Calculated properties

At the HSE06 level, Br substituting for S (next to 4 Ba and 2 La) in Ba5La3S8 [R-3m] (1 in 16) shows a substitutional energy of 1.35 eV.

At the PBEsol level, Ta-site Hf (Hf_Ta) in Ta2V2C3 [No. 2] (1 in 10) shows a substitutional energy of -0.43 eV.

At the optB88-vdW level, Zn-site Cd (CdZn) (site 1 of 3) in Cu6Zn3Sn3S8Se4 [No. 8] (1 in 6) (remark: doubtful: it includes the strain energy of another functional's geometry) shows a substitutional energy of 0.35 eV.

At the BEEF-vdW level, Br substituting for Te (site 3 of 6) in CdZn3STe3 [Pm] (1 in 12) (remark: doubtful: it includes the strain energy of another functional's geometry) shows a substitutional energy of 0.29 eV.

At the optPBE-vdW level, Cu-site Pt (PtCu) (next to 8 Cu and 4 Rh) in Rh2Cu5 [No. 2] (1 in 20) (remark: doubtful: it includes the strain energy of another functional's geometry) shows a substitutional energy of -0.28 eV.

At the PET-OMAD-S (machine-learned potential) level, Cd-site Cu (CuCd) (site 1 of 2) in ordered Mg0.25Cd0.75Te [No. 38] (1 in 12) shows a substitutional energy of 1.00 eV.

According to r2SCAN+SOC, Bi substituting for V in B-V2O5 [C2/c] (1 in 8) has a substitutional energy of 6.70 eV.

According to r²SCAN, Si-site Re (ReSi) (site 1 of 2) in α-silicon nitride [No. 159] (1 in 12) has a substitutional energy of 5.79 eV.

At the PET-OMat-S (machine-learned potential) level, Pt-site Sn (SnPt) in L12 Fe3Pt (1 in 8) shows a substitutional energy of 0.83 eV.

At the SevenNet-0 (machine-learned potential) level, N substituting for S (site 1 of 3) in Cd5ZnS6 [P31m] (1 in 18) shows a substitutional energy of 3.13 eV.

At the HSE06 level, Pb-site Ge (GePb) (site 1 of 2) in Pb3SnSe4 [No. 31] (1 in 12) shows a substitutional energy of 0.99 eV.

At the MACE-MPA-0 (machine-learned potential) level, Ir substituting for Ru (next to 6 Sc and 2 Sn) in Sc2Ru3Sn [P-3m1] (1 in 18) shows a substitutional energy of -0.80 eV.

According to PBEsol, Ga-site Si (SiGa) (4-fold site) in Y2AgCu4Ga3 [No. 21] (1 in 9) has a substitutional energy of -0.09 eV.

According to r²SCAN, C-site Si (SiC) in Nb2CN [No. 187] (1 in 8) has a substitutional energy of 4.10 eV.

At the rev-vdW-DF2 level, Pt-site Rh (RhPt) in cooperite (platinum(II) sulfide) (1 in 16) (remark: doubtful: it includes the strain energy of another functional's geometry) shows a substitutional energy of 0.52 eV.

According to PBEsol, Sn-site Pb (PbSn) (6-fold site) in Sn3As2Se6 [No. 147] (1 in 9) has a substitutional energy of -0.20 eV.